First-principles data

Within DFT-r2SCAN, a v_Cl⁰ center in Cl₃MgRb (Pm3̄m, No. 221) (40-atom cell) is found to have a net μ_spin per cell of 1 Bohr magnetons and a maximum local spin moment of 0.063 Bohr magnetons.
Within r2SCAN+rVV10, Ia-3 Dy2O3(110) on P-4m2 InGaSb2(112) [zincblende (110)] is found to have a work of separation of 0.55 J m⁻², a shortest interatomic distance across the interface of 1.88 angstrom and an interfacial dipole shift of -1.33 eV.
The (011) surface of Ag5Hf2F13 (P-1) was studied in the study of adsorption in HSE06 (starting from r2SCAN+rVV10's structures), where its energy of adsorption of CO from the Heyd–Scuseria–Ernzerhof (HSE06) functional equals -0.72 eV.
P-3m1 SnSe2(0001) on Pnma GeSe(100) was studied in r2SCAN+rVV10 with HSE06 band edges, where its valence band offset E_v(SnSe₂) − E_v(GeSe) equals -0.87 eV and its conduction band offset E_c(SnSe₂) − E_c(GeSe) equals -0.93 eV.
body-centered cubic Na(111) grown on trigonal PtSe₂(0001) was studied in r2SCAN+rVV10, where its work of separation equals 0.912 J m⁻², its shortest interatomic distance across the interface equals 2.89 angstrom and its contact potential equals -2.35 eV.
Within DFT-r2SCAN, CoHfIn (P6̄2m, No. 189) is found to have a saturation magnetic polarisation J_s of 0.074 T and a spin polarization at the Fermi level of -19 %.
Within PBE+D3, delafossite AlCuO₂ (R3̄m, No. 166) is found to have an E_f of -2.07 eV/atom.
Within DFT-r2SCAN, Co and Ga on each other's sites in CoGa₂Hf₆ (P6̄2m, No. 189) (charge: 0) is found to have a defect formation energy E_form of a closely spaced antisite pair of 1.17 eV.
A Ga_Mg center in MgO was studied in DFT-r2SCAN, where its metastable E(0/+1) - E_VBM equals 5.10 eV and its metastable E(−1/0) - E_VBM equals 4.72 eV.
BiO₄Ta (C2, No. 5) was studied in HSE06+BSE, where its reflectance at 589 nm equals 17.64 % and its real part of the complex refractive index at 589 nm equals 2.448.
Within DFT-r2SCAN, MgPd8Te2 (P-1) is found to have an average Bader charge of Mg of 1.60 e, an average Bader charge of Pd of -0.30 e and an average Bader charge of Te of 0.38 e.
Within DFT-HSE06, ordered Ga₀.₂Al₀.₈N (P3m1, No. 156) is found to have an E_f of -1.32 eV/atom.
C₃Hf₂Ti (P3̄m1, No. 164) was studied in DFT-r2SCAN, where its bulk elastic modulus equals 247 GPa.
CuS₃ScSn (P2₁/m, No. 11) was studied in DFT-r2SCAN, where its energy above the hull (EAH) equals 39 meV atom⁻¹, its E_coh equals 4.46 eV/atom, its density equals 4.46 g/cm^3 and its E_form (SOC) equals -1.115 eV/atom.
Within r2SCAN+U, Br₅CuPuTl (C2/c, No. 15) is found to have a Cu atomic magnetic moment μ(Cu) of -0.03 Bohr magnetons and a Pu atomic magnetic moment μ(Pu) of 4.84 Bohr magnetons.
Within r2SCAN+U, NiO₆RhTe (P4₂nm, No. 102) is found to have a mean Bader atomic volume of nickel of 8.2 Å³, a mean Bader atomic volume of rhodium of 10.8 Å³, a mean Bader atomic volume of tellurium of 9.0 Å³ and a mean Bader atomic volume of oxygen of 11.4 Å³.